{"compound": "K2NaYb3S6", "space_group": "#12", "method": "r2SCAN meta-GGA", "unit cell volume (24 atoms) [Å³]": 585.3, "volume per atom [Å³]": 24.39}
{"compound": "WC-type VN", "method": "PET-OMAD-S (machine-learned potential)", "unit cell volume [Å³]": 16.66, "number of atoms in the cell": 2}
{"compound": "LuSc3(BO3)4", "space_group": "#155", "method": "r2SCAN meta-GGA", "unit cell volume (hexagonal axes) [Å³]": 640.8, "number of formula units Z": 3}
{"compound": "FeReF7", "space_group": "#12", "method": "r2SCAN+U+rVV10", "unit cell volume [Å³]": 500.8, "number of formula units Z": 4, "volume per atom [Å³]": 13.91}
{"compound": "Ti2TaC", "space_group": "P63/mmc", "method": "rev-vdW-DF2", "unit cell volume [Å³]": 113.8, "number of atoms in the cell": 8}
{"compound": "Pd6AlBi", "space_group": "#123", "method": "DFT (PBEsol)", "unit cell volume (Z = 1) [Å³]": 124.1}
{"compound": "Ru6GaGe", "space_group": "#187", "method": "r2SCAN meta-GGA", "unit cell volume (Z = 1) [Å³]": 109.7}
{"compound": "ZrCrN2", "space_group": "#123", "method": "PET-OMat-S (machine-learned potential)", "unit cell volume [Å³]": 43.61, "number of atoms in the cell": 4}